DFT results

When CoRhCu2Al4 [Cmm2] is calculated with r²SCAN, the unit-cell volume is 202.9 Å³ and the number of atoms in the cell is 16.
We ran PBEsol on triclinic AgAuHgSiSeTe₃ [P1] and found that its unit-cell volume is 229.5 Å³, its number of atoms in the cell is 8 and its volume per atom is 28.69 Å³.
When monoclinic MgAg₂Au₆ [C2/m] is calculated with r²SCAN, the unit-cell volume (18 atoms) is 321.8 Å³.
When triclinic K₄CoMo₃O₁₂ [P1̄] is calculated with r²SCAN+U, the unit-cell volume is 701.2 Å³ and the number of formula units Z is 2.
We ran HSE06 on orthorhombic PWO [Cmc2₁] and found that its unit-cell volume is 337.0 Å³ and its number of formula units Z is 4.
When trigonal TiSi₇C₈ [P3m1] is calculated with GFN1-xTB (tight binding), the unit-cell volume (Z = 1) is 180.5 Å³.
When Cu2SeTe [P-6m2] is calculated with PET-OMAD-S (machine-learned potential), the unit-cell volume is 72.58 Å³ and the number of formula units Z is 1.
When tetragonal Ag₄Hg₃ZnAu₄O₁₆ [P4̄] is calculated with r²SCAN+rVV10, the unit-cell volume is 349.2 Å³ and the number of formula units Z is 1.
When monoclinic Pb₂CdSn₃S₆ [C2/m] is calculated with HSEsol, the unit-cell volume (24 atoms) is 578.0 Å³.
We ran PBEsol+D3 on rhombohedral BiSb₆As [R3m] and found that its unit-cell volume (hexagonal axes) is 694.5 Å³ and its number of atoms in the cell is 24.
When orthorhombic Mo₄CuPt₂Ni [Amm2] is calculated with r²SCAN, the unit-cell volume is 229.5 Å³ and the number of atoms in the cell is 16.
When triclinic Co₂Fe₃Cl₁₄ [P1] is calculated with r²SCAN+rVV10, the unit-cell volume is 427.5 Å³, the number of formula units Z is 1 and the volume per atom is 22.50 Å³.